DFT results

We ran r²SCAN on CoGa2Y5 (Pbam) and found that its energy above hull (E_hull) is 49 meV/atom, its E_coh is 4.27 eV per atom, its total DOS at the Fermi energy is 0.50 per eV per atom, its bare linear specific-heat coefficient γb is 9.52 mJ/(mol K²) and its ρ_calc is 5.42 g/cm3.